We ran HSE06+D3 on KAuCO3 (Pmma) and found that its unit-cell volume (12 atoms) is 178.1 Å³.